Calculated properties

[PBE+D3] mullite-type PbAlO(BO3): volume of the conventional unit cell = 325.4 Å³, number of formula units Z = 4
[WC] tetragonal BaPbHf2O6 [P4/mmm]: volume of the conventional unit cell = 141.5 Å³, number of formula units Z = 1
[vdW-DF3-opt2] trigonal TlSbO3 [P-31c]: volume of the conventional unit cell = 358.2 Å³, number of formula units Z = 4
[r²SCAN] hexagonal Sm5Si3C [P6_3/mcm]: volume of the conventional unit cell (Z = 2) = 431.1 Å³
[r²SCAN] trigonal Ti4Pt13Au3 [P-3m1]: volume of the conventional unit cell (40 atoms) = 617.6 Å³
[GGA-PBEsol] tetragonal K3NiO2 [P4_2/mnm]: volume of the conventional unit cell = 249.7 Å³, number of atoms in the cell = 12, volume per atom = 20.81 Å³
[MACE-MPA-0+D3(BJ) (machine-learned potential)] tetragonal Zr2GeSiO8 [I-4]: volume of the conventional unit cell = 249.7 Å³, number of atoms in the cell = 24, volume per atom = 10.41 Å³
[GGA-PBEsol] orthorhombic Mg3PdCu [Cmcm]: volume of the conventional unit cell (20 atoms) = 333.6 Å³
[rVV10] AsPTe3 [Cm]: volume of the conventional unit cell = 589.4 Å³, number of formula units Z = 4
[r²SCAN] orthorhombic Y2Se3 [Fddd]: volume of the conventional unit cell = 2328 Å³, number of atoms in the cell = 80
[optB88-vdW] tetragonal WTaGe2Si2 [P4/mmm]: volume of the conventional unit cell = 91.91 Å³, number of atoms in the cell = 6
[r²SCAN] tetragonal La12ScIn3 [P4/mmm]: volume of the conventional unit cell = 531.8 Å³, number of formula units Z = 1
[PET-OMAD-S (machine-learned potential)] monoclinic HfZrMo4O16 [C2]: volume of the conventional unit cell = 564.0 Å³, number of atoms in the cell = 44
[PET-OMAD-S+D3(BJ) (machine-learned potential)] cubic AlN [F-43m]: volume of the conventional unit cell (Z = 4) = 82.49 Å³
[PET-OMat-S (machine-learned potential)] orthorhombic MgCuSSe [Pmm2]: volume of the conventional unit cell = 88.17 Å³, number of formula units Z = 1
[SevenNet-0 (machine-learned potential)] Sn2GeSi7 [R3m]: volume of the conventional unit cell (hexagonal axes) = 694.5 Å³, number of formula units Z = 3, volume per atom = 23.15 Å³